First-principles data

Crystal, Space group, Theory, Result
Rh5VMg2B2, P4/mbm, r²SCAN, DOS within ~0.4 eV of EF 0.333 states/eV per atom; spin polarization near EF 31.23 %; maximum atom-resolved spin moment 0.695 Bohr magnetons
AgGeSeF, P4/nmm, GGA-PBEsol, computed lowest direct band-gap energy E_dir 1.278 eV